DFT results

WP<sub>2</sub> (space group Immm, no. 71) was studied in HSEsol, where its cell volume equals 173.8 Å³, its number of formula units Z equals 4 and its volume per atom equals 14.48 Å³.
Within DFT-HSE06, HgP2 (space group Pna21) is found to have a unit-cell volume of 276.4 Å³, a number of atoms in the cell of 12 and a volume per atom of 23.04 Å³.